Calculations on La2Pd3Si2 (space group C2/m) with r2SCAN yield a unit-cell volume of 282.1 Å³ and a number of atoms in the cell of 14.

With PBEsol, we obtain for Ba3SrH6Br2 (space group Cm) a unit-cell volume of 477.7 Å³ and a number of formula units Z of 2.

Calculations on Si₂TiZr₂ (space group P4/mbm) with r2SCAN yield a unit-cell volume (Z = 2) of 176.8 Å³.

With PBE, we obtain for Rb2BrCl (space group R-3m) a unit-cell volume (hexagonal axes, 12 atoms) of 483.6 Å³.